DFT results

Within r2SCAN with HSE06 band edges, substitutional P on the S site (P_{S}) in Y₃ONS₂ (C2/m, no. 12) (most favourable growth environment for this defect, position 4i, (x, y, z) = (0.36, 0, 0.53)) is found to have a ΔEf(q = 0) with the Fermi energy at the VBM of 1.70 eV and a ΔEf(q = -1) with the Fermi energy at the VBM of 2.88 eV.
Ce₃NiGe₂ (Pnma, no. 62) was studied in r2SCAN, where its Ge 4s PDOS per atom integrated over occupied states equals 1.3, its DOS-weighted average of E − EF over occupied Ge 4s states equals -8.19 eV, its Ge 4p PDOS per atom integrated over occupied states equals 3.0 and its DOS-weighted average of E − EF over occupied Ge 4p states equals -1.97 eV.
Within r2SCAN, PdPtCuIn (I-4m2) is found to have a formation energy of -0.45 eV per atom.
Within r2SCAN+rVV10, the SnSe/BiOI vdW heterojunction (remark: unreliable, as it has next to no gap) is found to have an areal binding energy of 15.02 meV Å⁻², an interlayer distance d of 3.537 Å and an interfacial dipole shift of 0.081 eV.
Holes in Ag₃PTe₄ (Pmn2₁, no. 31) was studied in r2SCAN+SOC (remark: The undoped crystal's own electrons and holes change the coefficient by 10 μV/K or more up to 10¹⁸ per cm³ at 300 K, up to 10¹⁹ at 600 K and up to 10²⁰ at 900 K, and the second set's often at heavier doping and lower temperature too. Those values hang on the gap, and on giving electrons and holes the same relaxation time. r2SCAN usually makes a gap too narrow. HSE06 gives these bands a gap of 0.52 eV), where its (S²σ/τ)_max at T = 600 K equals 17 ×10¹⁰ W/(m K² s) and its (S²σ/τ)_max at T = 900 K equals 26 ×10¹⁰ W/(m K² s).
Within r2SCAN, Dy₂Co₂Al (Immm, no. 71) is found to have an average Bader volume of Dy of 17.4 Å3, an average Bader volume of Co of 20.7 Å3 and an average Bader volume of Al of 16.2 Å3.
Within r2SCAN, EuMnNH2 (P4/mmm) is found to have a magnitude of CQ(N) of 0.457 MHz, a position of the highest-frequency peak in the nitrogen NQR spectrum of 0.343 MHz, an electric field gradient Vzz at H of 0.72 ×10²¹ V/m², an EFG asymmetry (H) of 0.15, a magnitude of CQ(H) of 0.049 MHz and a position of the highest-frequency peak in the hydrogen NQR spectrum of 0.039 MHz.
Within HSE06, Sr2PrInTe5 (Cmc21) (carriers: both) (remark: without spin-orbit coupling) is found to have a minimum vertical separation between the two lowest conduction bands near the CBM (HSE06) of 0.17 eV, a smallest vertical energy difference, up to 5 eV, between the electron band and the next band near the conduction band edge in HSE06 of 0.17 eV, a hole mass mh along the lowest-mass direction with the HSE06 hybrid functional of 0.61 m₀, a HSE06 hole effective mass along the heaviest direction of 3.66 m₀, a hole density-of-states effective mass (HSE06) of 1.98 m₀ and an assured DOS mass md* for holes from HSE06 of 1.98 m₀.